Formula & Space group & Functional & Remark & Result \\
\hline
AuAgNi$_{8}$ & P2/m & LDA & another spin order may be lower & net moment per formula unit 4.50 μB \\
SnVS$_{3}$Se & P3m1 & LDA & another spin order may be lower & total magnetic moment per formula unit 0.51 μB \\